Ti₂Ga in P6₃/mmc, no. 194
functional: LDA
cell volume: 90.32 Å³
number of formula units Z: 2

SrGa₂S₄ in Fddd, no. 70
functional: AM05
cell volume (224 atoms): 5239 Å³
volume per atom: 23.39 Å³